First-principles data

With r2SCAN+rVV10, we obtain for a fcc Au (111)/cubic YIr2 (111) stack a work of separation of 3.38 J/m², a shortest distance across of 2.73 Å and a contact potential of 1.37 eV.
Calculations on a europium atom occupying a magnesium lattice site (Eu_Mg) in Mg6SeS5 (C2/m) (on the 8j site with fractional coordinates 0.24, 0.33, 0.75) with HSE yield a transition level above valence band (+1/0) of 1.18 eV and a transition level below conduction band (+1/0) of 2.36 eV.
Calculations on Be vacancy in ZnBeTe2 (Pmn21) (in the growth that favours it most) with r2SCAN+rVV10 with HSE06 band edges (remark: further charges may be stable) yield a formation energy with Fermi level at valence band top (charge -1) of 2.20 eV and a formation energy with Fermi level at valence band top (charge -2) of 2.58 eV.
Calculations on Mg3Pd12Ag (P4/mmm) with r²SCAN yield an electrons per atom (filled shells, Pd 4d) of 9.4, a band centre from the Fermi level (filled shells, Pd 4d) of -2.50 eV, an electrons per atom (filled shells, Ag 4d) of 9.8 and a band centre from the Fermi level (filled shells, Ag 4d) of -4.40 eV.
Calculations on ZrVSn (I4/mmm) with r²SCAN yield a mean Bader charge (Zr) of 1.29 e, a mean Bader charge (V) of 0.42 e and a mean Bader charge (Sn) of -1.71 e.
With GGA-PBEsol, we obtain for TiNi (R-3m) (remark: doubtful: it relaxed to a cell whose proportions differ from the given one's by over 8%) a density of states within about 0.2 eV of the Fermi level of 1.196 states/eV per atom, a mean Fermi velocity of 2.744 10⁵ m/s and an energy relative to the P4/nmm structure of 211.7 meV/atom.
With r2SCAN with HSE06 band edges, we obtain for a missing sulfur atom (v_S) in Cu2InGaS4 (I-4) (at the allowed chemical potentials that minimize its formation energy) a formation energy with Fermi level at valence band top (charge 0) of 1.35 eV, a formation energy with Fermi level at valence band top (charge -1) of 3.09 eV and a formation energy with Fermi level at valence band top (charge -2) of 4.85 eV.
Calculations on AgMgRuF6 (P-31c) with r2SCAN shifted to the HSE06 gap yield a theoretical onset above band gap of 0.10 eV, an onset of direct absorption at 10 per μm of 4.53 eV, a direct absorption at 589 nm of 0.00 per μm and an efficiency of an ideal solar cell 0.5 μm thick by direct absorption of 3.3 %.
With r²SCAN, we obtain for SrNi5Sn3 (Cmcm) an electrons per atom (filled shells, Ni 3d) of 9.0, a band centre from the Fermi level (filled shells, Ni 3d) of -1.74 eV, an electrons per atom (filled shells, Sn 5s) of 1.5, a band centre from the Fermi level (filled shells, Sn 5s) of -7.96 eV, an electrons per atom (filled shells, Sn 5p) of 3.2 and a band centre from the Fermi level (filled shells, Sn 5p) of -3.21 eV.
With r2SCAN+U, we obtain for VOF2 (P1) a volume of 12 Å³ per atom.
With HSE, we obtain for P on C's site next to a vacancy of C in 4H-SiC (P63mc) (remark: shallow levels aren't counted) a highest stable charge of 3 e and a lowest stable charge of -1 e.
Calculations on hydrogen at an interstitial site (H_i) in AgAuO2 (P2_1/c) with HSE yield a transition level above valence band (+1/0) of 1.73 eV and a transition level below conduction band (+1/0) of 0.08 eV.
With r²SCAN, we obtain for Pt6Zn8Al (R-3) a volume of 16 Å³ per atom.
Calculations on Ca2InBi4 (I4/mmm) with r2SCAN+rVV10 yield a states at Fermi level with spin-orbit coupling of 0.41 per eV per atom.
With r²SCAN, we obtain for Ge3Te4 (C2/m) a shear modulus of 10 GPa and a Young's modulus of 26 GPa.
With r²SCAN, we obtain for K3Pd2O4 (Cmcm) a magnetisation of 0.073 T and a spin polarisation at Fermi level of -100 %.